tetragonal AuBiF4 in I4_1/amd | r2SCAN+D4 | unit cell volume (Z = 4) 369.6 Å³
alpha-SnSe | vdW-DF-cx | unit cell volume (8 atoms) 209.7 Å³
orthorhombic EuZnCuGa2 in I2_12_12_1 | r2SCAN meta-GGA | unit cell volume 741.4 Å³ | number of formula units Z 8 | volume per atom 18.54 Å³
monoclinic SrZnTeO5 in C2/c | r2SCAN meta-GGA | unit cell volume 434.1 Å³ | number of formula units Z 4 | volume per atom 13.57 Å³